SevenNet-0 (machine-learned potential) predicts that tetragonal LaYSc2O6 (P4/mmm) has a unit cell volume of 133.0 Å³ and a number of formula units Z of 1.
r²SCAN gives monoclinic KVO3 (potassium metavanadate) (P21/m) a unit cell volume (10 atoms) of 186.6 Å³ and a volume per atom of 18.66 Å³.
PBEsol gives tetragonal MgSm2Y (P4mm) (remark: doubtful) a unit cell volume (Z = 1) of 122.6 Å³ and a volume per atom of 30.64 Å³.
r²SCAN gives W6Fe7 μ phase a unit cell volume (hexagonal axes) of 516.4 Å³, a number of formula units Z of 3 and a volume per atom of 13.24 Å³.
r²SCAN predicts that GeSi7C8 (P63mc) has a unit cell volume (32 atoms) of 336.6 Å³.
r²SCAN gives monoclinic Fe4Nb18O51 (C2/m) a unit cell volume (Z = 2) of 1987 Å³ and a volume per atom of 13.61 Å³.
rVV10 gives trigonal WReSe3Te (P3m1) a unit cell volume (Z = 2) of 269.1 Å³.
PBE+D3(BJ) gives rhombohedral LiPNF (R3m) a unit cell volume (hexagonal axes) of 133.0 Å³ and a number of atoms in the cell of 12.
r²SCAN gives cubic Cr15Ga (Pm-3m) a unit cell volume of 209.4 Å³ and a number of formula units Z of 1.
PET-OMAD-S (machine-learned potential) predicts that NiAs-type scandium monotelluride has a unit cell volume (4 atoms) of 98.17 Å³ and a volume per atom of 24.54 Å³.
rigid-ion Morse (force field) gives alpha-PbO2-type stannic oxide (Pbcn) a unit cell volume (12 atoms) of 142.2 Å³.
vdW-DF-cx predicts that L12 ScRh3 has a unit cell volume (4 atoms) of 58.32 Å³ and a volume per atom of 14.58 Å³.
PBEsol gives A15 trimolybdenum silicide a unit cell volume of 114.9 Å³ and a number of atoms in the cell of 8.
r2SCAN+rVV10 predicts that orthorhombic W2TiMoS8 (Pmm2) has a unit cell volume of 219.8 Å³ and a number of atoms in the cell of 12.
r²SCAN predicts that hexagonal Ta4CN3 (P-6m2) has a unit cell volume (Z = 1) of 87.44 Å³.
PET-OMat-S (machine-learned potential) predicts that trigonal Be3Hg2Zn3S8 (P3m1) has a unit cell volume of 310.8 Å³ and a number of formula units Z of 1.
PBEsol predicts that tetragonal Co4Ga (I4/m) has a unit cell volume of 108.2 Å³ and a number of formula units Z of 2.
vdW-DF2 predicts that Y2SnAlC (P4/mmm) has a unit cell volume (5 atoms) of 107.9 Å³.
r2SCAN+rVV10 gives trigonal ordered MoSe1.25Te0.75 (P3m1) a unit cell volume (12 atoms) of 268.9 Å³.
SevenNet-l3i5 (machine-learned potential) predicts that HfTi3CrN4 (Cm) has a unit cell volume of 195.0 Å³, a number of atoms in the cell of 18 and a volume per atom of 10.83 Å³.
PBEsol predicts that WCoFe6 (Fmmm) (remark: doubtful) has a unit cell volume (Z = 4) of 344.4 Å³ and a volume per atom of 10.76 Å³.
PET-OMAD-S (machine-learned potential) gives rhombohedral ZrAl3 (zirconium trialuminide) (R-3m) a unit cell volume (hexagonal axes, Z = 3) of 202.5 Å³.
r2SCAN+U+rVV10 predicts that WO3N2H4 (P3221) has a unit cell volume (30 atoms) of 263.1 Å³ and a volume per atom of 8.770 Å³.
HSE06 gives CaCu4Zn2 (I4/mmm) a unit cell volume of 215.0 Å³ and a number of formula units Z of 2.
r²SCAN gives Mn4Co3Ni (I4/mmm) a unit cell volume of 187.5 Å³ and a number of formula units Z of 2.
PET-OMAD-S (machine-learned potential) gives tetragonal RbGaTe2 (I4/mcm) a unit cell volume (16 atoms) of 525.3 Å³.
HSE06 gives rhombohedral Na4LiI5 (R-3m) a unit cell volume (hexagonal axes) of 980.2 Å³, a number of formula units Z of 3 and a volume per atom of 32.67 Å³.
r²SCAN predicts that orthorhombic ScTi2 (Cmcm) has a unit cell volume of 237.2 Å³ and a number of formula units Z of 4.
PBEsol gives monoclinic Nb3TiC2 (Cm) a unit cell volume (Z = 2) of 161.8 Å³.
PBEsol gives orthorhombic SrLaCoCuGe2N2 (Pmm2) a unit cell volume (8 atoms) of 127.2 Å³.
r2SCAN+rVV10 gives monoclinic CuZnCoFeS4 (P21) a unit cell volume (Z = 6) of 878.9 Å³.
r²SCAN gives orthorhombic CrAgGe2 (Cmmm) a unit cell volume (Z = 40) of 3043 Å³.